DFT results

crystal & symmetry & method & 633 nm reflectivity contrast between light polarizations [points] & mean imaginary relative permittivity ε″ due to interband transitions in the 800–2500 nm range & spectrally averaged (700–1350 nm) volume-normalised absorption of a small nanosphere in water [μm² per μm³] & spectrally averaged (400–700 nm) volume-normalised absorption of a small nanosphere in water [μm² per μm³] \\
\hline
Sr3NdO4 & No. 221 & r2SCAN+rVV10 & 0 & 0.4 & 42.4 & 11.3 \\